{"formula": "F₅Ta", "sg": "Pnma, No. 62", "xc": "r2SCAN+rVV10", "Pugh ratio (K/G)": 2.42, "longitudinal sound velocity [km/s]": 2.20, "speed of sound (transverse waves) [km/s]": 1.14, "average sound velocity [km/s]": 1.27, "ΘD [K]": 153, "minimum lattice thermal conductivity κ_min [W/mK]": 0.41}
{"formula": "Tutton salt Cs₂Cr(SO₄)₂·6H₂O(0 1 0) slab", "case": "terminated by O over H", "xc": "r2SCAN+U", "outward relaxation of surface O atoms relative to the slab center [angstrom]": 0.01}
{"formula": "Ag₆Au₂Sb", "sg": "Immm, No. 71", "xc": "r²SCAN", "interband ε2 at 3 eV": 6.4, "interband ε2 at 5 eV": 4.4}
{"formula": "Ga₃LaO₇Sr", "sg": "Cmm2, No. 35", "case": "H interstitial, in the growth limit that most favours this defect", "xc": "r2SCAN with HSE06 band edges", "defect formation enthalpy with the Fermi energy at midgap [eV]": 0.27}
{"formula": "LaO₉V₃", "sg": "C222₁, No. 20", "case": "hole transport", "xc": "HSE06 with spin–orbit coupling", "S at carrier concentration 1e+18 cm⁻³ and T = 300 K [uV/K]": 706, "S at carrier concentration 1e+19 cm⁻³ and T = 300 K [uV/K]": 508, "S at carrier concentration 1e+20 cm⁻³ and T = 300 K [uV/K]": 311, "S at carrier concentration 1e+21 cm⁻³ and T = 300 K [uV/K]": 124}
{"formula": "AlGaNi₄", "sg": "C2/m, No. 12", "xc": "r²SCAN", "interband ε2 at 0.5 eV": 60, "interband ε2 at 0.75 eV": 38, "interband ε2 at 1 eV": 28, "interband ε2 at 1.25 eV": 22, "interband ε2 at 1.5 eV": 17, "interband ε2 at 2 eV": 12}
{"formula": "AsSSc₃", "sg": "P2₁/m, No. 11", "xc": "PBEsol", "formation energy from the elements [eV atom⁻¹]": -1.4}
{"formula": "Au on amorphous HfO2", "xc": "r²SCAN", "remark": "a learned potential made the glass; this method failed a lab check: effective work function on HfO₂", "effective metal work function [eV]": 4.92}
{"formula": "Ag₂F₆Hf", "sg": "P6̄2m, No. 189", "case": "n-type conduction", "xc": "r2SCAN with spin–orbit coupling", "maximum PF/τ at 300 K [×10¹⁰ W/(m K² s)]": 3.1, "maximum PF/τ at 600 K [×10¹⁰ W/(m K² s)]": 8.6, "maximum PF/τ at 900 K [×10¹⁰ W/(m K² s)]": 16}
{"formula": "BBaPRu₂", "sg": "I4mm, No. 107", "xc": "r²SCAN", "P-site Vzz [×10²¹ V/m²]": -1.56, "P-site field-gradient asymmetry parameter": 0.00}
{"formula": "zinc-blende BP", "sg": "F-43m", "measured": "zone-centre LO phonon = 829 cm⁻¹ (zincblende)", "xc": "r²SCAN", "highest infrared-active longitudinal optical mode frequency [1/cm]": 823}
{"formula": "TiAlSb", "sg": "P4/nmm", "case": "on the lattice of TiGaSb", "xc": "r2SCAN+SOC", "computed bandgap [eV]": 0.0}
{"formula": "cubic MgSe₂(110)/tetragonal Zn₃P₂(100) heterojunction", "xc": "r2SCAN+rVV10 with HSE06 band edges", "VBM of the film relative to the substrate [eV]": -0.819, "CBM of the film relative to the substrate [eV]": 0.675}
{"formula": "Mo₄Na₄O₁₆U", "sg": "I4₁/a, No. 88", "xc": "r2SCAN+U", "magnitude of ms(U) with SOC [μB]": 1.59, "total spin mag. moment incl. SO coupling [μB per formula unit]": 1.87}
{"formula": "As₃Y₂Zr", "sg": "I4/mmm, No. 139", "xc": "r²SCAN", "Y-site Vzz [×10²¹ V/m²]": 1.83, "Y-site field-gradient asymmetry parameter": 0.00, "Zr-site Vzz [×10²¹ V/m²]": -5.14, "Zr-site field-gradient asymmetry parameter": 0.00, "abs(CQ) for Zr [MHz]": 21.9, "highest pure quadrupole resonance frequency of zirconium [MHz]": 6.56}
{"formula": "skutterudite CoP₃", "case": "As-on-P substitution, in the growth limit that most favours this defect", "xc": "r2SCAN with HSE06 band edges", "defect formation enthalpy with the Fermi energy at midgap [eV]": 0.18}